DFT (PBEsol) gives rhombohedral BiI3 a cell volume (hexagonal axes, Z = 6) of 1038 Å³.
vdW-DF2 predicts that NiPt3Si8 (#221) has a volume of the conventional unit cell (Z = 1) of 207.2 Å³.
DFT (PBEsol) predicts that Lu2Mn2O3Se2 (#139) (remark: not the ground state) has a unit cell volume of 268.6 Å³ and a number of formula units Z of 2.
PET-OMAD-S (machine-learned potential) gives TaWGe2 (#166) a conventional cell volume (hexagonal axes, 12 atoms) of 204.1 Å³.
r2SCAN+D3 predicts that CdMoTeO6 (#113) (remark: D3 may have made this false) has a cell volume V (Z = 2) of 249.8 Å³.
r2SCAN+rVV10 gives La3SnSe3 (#161) a volume of the conventional unit cell (hexagonal axes, Z = 6) of 1167 Å³.
r2SCAN meta-GGA gives Ba3SrNi2H8 (#38) a unit cell volume of 458.6 Å³ and a number of formula units Z of 2.
DFT-LDA gives PdAs6P (#221) a cell volume V (Z = 1) of 141.6 Å³.